Calculated properties

AlB$_4$N$_3$P$_2$ (Cm, No. 8) by rev-vdW-DF2 => unit cell volume 250.2 Å³, number of atoms in the cell 20
GaTaOBr$_4$ (P1, No. 1) by rev-vdW-DF2 => unit cell volume 182.0 Å³, number of atoms in the cell 7
BiCu (P63/mmc) by MACE-MPA-0 (machine-learned potential) => unit cell volume 86.76 Å³, number of atoms in the cell 4, volume per atom 21.69 Å³
Zn2Pb2SeS3 (Pm) by OFR2 => unit cell volume (8 atoms) 193.1 Å³
Ga4NPAs2 (C2) by DFT (PBEsol) => unit cell volume 297.3 Å³, number of atoms in the cell 16
LuHCl (R$\bar{3}$m, No. 166) by r2SCAN+D3(BJ) => unit cell volume (hexagonal axes) 303.1 Å³, number of formula units Z 6
TiPd$_7$ intermetallic (P$\bar{6}$m2, No. 187) by DFT (r2SCAN) => unit cell volume 119.1 Å³, number of formula units Z 1
CH$_3$Cl$_3$Sn (Pnma, No. 62) by r2SCAN+D3(BJ) => unit cell volume 623.5 Å³, number of atoms in the cell 32
AgMg$_3$GaTe$_5$ (silver magnesium gallium telluride) (C222$_1$, No. 20) by r2SCAN+rVV10 => unit cell volume 1283 Å³, number of atoms in the cell 40
Ra2SrUO6 (P21/c) by DFT (r2SCAN) => unit cell volume 360.8 Å³, number of formula units Z 2
Mo$_2$Se$_3$S$_4$ (C2, No. 5) by r2SCAN+rVV10 => unit cell volume (Z = 4) 834.8 Å³
YAg$_8$ intermetallic (I4/mmm, No. 139) by DFT (r2SCAN) => unit cell volume 334.8 Å³, number of formula units Z 2, volume per atom 18.60 Å³